{"compound": "tetragonal LiSbO₂", "space_group": "P4/nmm", "method": "DFT (LDA)", "electron effective mass m* [m_0]": 0.26}
{"compound": "trigonal LiPbCrCl₆", "space_group": "P3̄1c", "method": "r2SCAN+U", "electron effective mass m* [m_0]": 2.70}
{"compound": "IrSnTe", "space_group": "P21/c", "method": "mTASK", "electron effective mass m* [m_0]": 0.51}
{"compound": "rhombohedral LiCa₃SbO₆", "space_group": "R3̄c", "method": "DFT-r2SCAN", "electron effective mass m* [m_0]": 0.47}
{"compound": "monoclinic CrNb₂O₆", "space_group": "C2/c", "method": "r2SCAN+U", "electron effective mass m* [m_0]": 1.80}
{"compound": "Sr4N2HCl", "space_group": "R-3m", "method": "DFT-HSE06", "electron effective mass m* [m_0]": 0.78}
{"compound": "BiInS", "space_group": "C2/m", "method": "r2SCAN+rVV10", "electron effective mass m* [m_0]": 0.16}
{"compound": "LiMg(NH3)2(BH4)3", "space_group": "P63/m", "method": "DFT-r2SCAN", "electron effective mass m* [m_0]": 0.86}